Calculated properties

LiSrSnN (space group I4mm)
functional: r2SCAN
ε″ (interband, 0.5 eV): 10
ε″ (interband, 0.75 eV): 14
ε″ (interband, 1 eV): 8.8
ε″ (interband, 1.25 eV): 4.9
ε″ (interband, 1.5 eV): 3.4
ε″ (interband, 2 eV): 2.3

SrAg2Al10 (space group Fmmm)
functional: r2SCAN
ε″ (interband, 0.5 eV): 167
ε″ (interband, 0.75 eV): 103
ε″ (interband, 1 eV): 73
ε″ (interband, 1.25 eV): 47
ε″ (interband, 1.5 eV): 38
ε″ (interband, 2 eV): 28

AgIn3Bi2 (space group Cmcm)
functional: r2SCAN+rVV10
ε″ (interband, 0.5 eV): 87
ε″ (interband, 0.75 eV): 73
ε″ (interband, 1 eV): 65
ε″ (interband, 1.25 eV): 60
ε″ (interband, 1.5 eV): 54
ε″ (interband, 2 eV): 35

Ru2Ga (space group I4/mmm)
functional: r2SCAN
ε″ (interband, 0.5 eV): 76
ε″ (interband, 0.75 eV): 53
ε″ (interband, 1 eV): 52
ε″ (interband, 1.25 eV): 34
ε″ (interband, 1.5 eV): 30
ε″ (interband, 2 eV): 28

Sc2IrGa3 (space group Fmmm)
functional: r2SCAN
ε″ (interband, 3 eV): 16
ε″ (interband, 5 eV): 11

Pt3GeBi2 (space group Cmcm)
functional: r2SCAN
ε″ (interband, 0.5 eV): 117
ε″ (interband, 0.75 eV): 102
ε″ (interband, 1 eV): 67
ε″ (interband, 1.25 eV): 43
ε″ (interband, 1.5 eV): 31
ε″ (interband, 2 eV): 18

Ni2TaGa (space group P63/mmc)
functional: r2SCAN
ε″ (interband, 3 eV): 21
ε″ (interband, 5 eV): 12

YPd9Bi2 (space group P4/mmm)
functional: r2SCAN
ε″ (interband, 0.5 eV): 44
ε″ (interband, 0.75 eV): 57
ε″ (interband, 1 eV): 41
ε″ (interband, 1.25 eV): 33
ε″ (interband, 1.5 eV): 28
ε″ (interband, 2 eV): 30

Y5Bi4P (space group I4/m)
functional: r2SCAN+rVV10
ε″ (interband, 3 eV): 12
ε″ (interband, 5 eV): 9.9

Ag5In (space group C2/m)
functional: r2SCAN
ε″ (interband, 3 eV): 5.6
ε″ (interband, 5 eV): 3.2

Au5Sb (space group C2/m)
functional: r2SCAN
ε″ (interband, 3 eV): 9.6
ε″ (interband, 5 eV): 5.9

CaTiNbIr2 (space group I-4m2)
functional: r2SCAN
ε″ (interband, 3 eV): 11
ε″ (interband, 5 eV): 15

Ca5RhPd4 (space group P4/mmm)
functional: r2SCAN
ε″ (interband, 3 eV): 4.8
ε″ (interband, 5 eV): 4.0

La3Rh4In4 (space group Immm)
functional: r2SCAN
ε″ (interband, 3 eV): 13
ε″ (interband, 5 eV): 5.9

Y6Sb2TeSe3 (space group C2/m)
functional: r2SCAN+rVV10
ε″ (interband, 3 eV): 7.0
ε″ (interband, 5 eV): 8.0

ZrPdSi3 (space group P2/m)
functional: r2SCAN
ε″ (interband, 0.5 eV): 54
ε″ (interband, 0.75 eV): 54
ε″ (interband, 1 eV): 34
ε″ (interband, 1.25 eV): 28
ε″ (interband, 1.5 eV): 26
ε″ (interband, 2 eV): 23